With r²SCAN, we obtain for cubic cesium silicofluoride (Cs2SiF6) (Fm-3m) a density ρ of 3.86 g/cm³, an E_compound − E_competing phases of -87 meV/atom and a cohesive energy E_c of 4.69 eV per atom. With GGA-PBE, we obtain for LaGa2Ge2 (I4/mmm) a density ρ of 6.40 g/cm³, an E_compound − E_competing phases of 111 meV/atom, a cohesive energy E_c of 3.74 eV per atom and a Fermi-level density of states of 0.54 per eV per atom. With r²SCAN, we obtain for Heusler Co2ZnGe a density ρ of 9.22 g/cm³, a cohesive energy E_c of 3.73 eV per atom and a Fermi-level density of states of 0.34 per eV per atom. With r2SCAN+rVV10, we obtain for CdInTe2 (I-42m) a density ρ of 5.99 g/cm³, an E_compound − E_competing phases of 154 meV/atom, a cohesive energy E_c of 2.57 eV per atom and a Fermi-level density of states of 0.07 per eV per atom. When CdInTe2 (tetragonal (β)) is measured, the density is 5.41 g/cm³ (theoretical density from lattice parameters). Calculations on LaMgCu2 (P63/mmc) with r²SCAN yield a density ρ of 5.78 g/cm³, an E_compound − E_competing phases of 23 meV/atom, a cohesive energy E_c of 3.51 eV per atom and a Fermi-level density of states of 0.74 per eV per atom. With GGA-PBE, we obtain for tetragonal LiFeS2 (I-42d) a density ρ of 2.69 g/cm³, an E_compound − E_competing phases of 82 meV/atom and a cohesive energy E_c of 3.92 eV per atom. With r²SCAN, we obtain for NaAuSe (Cmcm) a density ρ of 6.57 g/cm³ and a cohesive energy E_c of 3.06 eV per atom. With r²SCAN, we obtain for rhombohedral YZrN2 (R-3m) a density ρ of 6.57 g/cm³, an E_compound − E_competing phases of -11 meV/atom, a cohesive energy E_c of 6.82 eV per atom and a Fermi-level density of states of 0.23 per eV per atom.